ordered Hf0.5Zr0.5O2 (P-4m2), -1.2% biaxial strain in the (001) plane / GW (G0W0 from PBE) / calculated band gap: 6.0 eV
Ti5BBi3 (P63/mcm) / r2SCAN meta-GGA / absorption of a small sphere in water (400 to 700 nm): 13 μm²/μm³ / absorption of a small sphere in water (700 to 1350 nm): 4.9 μm²/μm³